Cr3B4 (Immm, No. 71) by PBEsol -> total magnetic moment 0.00 μB/formula unit
Pd3FeH (Pm-3m, No. 221) by r²SCAN -> magnetic moment per formula unit 0.00 μB
WTe2Cl6 (P21/c, No. 14) by r2SCAN+U+rVV10 -> total magnetic moment per formula unit 0.00 μB
niobium oxytrifluoride (Imm2, No. 44) by r2SCAN+rVV10 -> magnetic moment per formula unit 0.00 μB
NiCuRbF6 (C2/c, No. 15) by PBE+U -> net moment per formula unit 0.00 μB
MnGaSr2O5F (Pmmm, No. 47) by r²SCAN (remark: not the ground state) -> total spin moment per formula unit 3.03 μB
RhNbSb (F-43m, No. 216) by AM05 -> net moment per formula unit 0.00 μB
Cr2AgAs2S4 (P-3m1, No. 164) by r²SCAN (remark: the magnetic order is undecided) -> total spin moment 5.56 μB/formula unit
Ni5Mn3 (Cmmm, No. 65) by r2SCAN+rVV10 -> magnetic moment 5.89 μB per formula unit
ScTeCl (Cmcm, No. 63) by vdW-DF3-opt2 -> total magnetic moment 0.00 μB/formula unit
Ru4Ta3Mg (Pmmm, No. 47) by r²SCAN -> total magnetic moment 0.10 μB per formula unit
OsFrF6 (R-3m, No. 166) by r2SCAN+rVV10 (remark: other calculations of this phase find no net moment) -> total spin moment 3.00 μB per formula unit